Computed values

Formula; Space group; Functional; Result
TaCsS3; P2_12_12_1; DFT-PBEsol; unit-cell volume (20 atoms) 543.4 Å³
In3Y2BP6; Cm; DFT-PBE; "unit-cell volume 577.5 Å³; number of formula units Z 2; volume per atom 24.06 Å³"